DFT results

crystal, symmetry, method, bare Drude plasma energy [eV], smallest principal Drude plasma energy ħω_p [eV], lowest plasmon excitation energy [eV], plasmonic quality factor −ε1/ε2 at 633 nm, solar absorptance αs (opaque) [%], visible light transmittance of a 10 nm film [%]
Pd2SrZn5, Immm, r²SCAN, 5.70, 5.26, 6.52, 1.8, 21, 35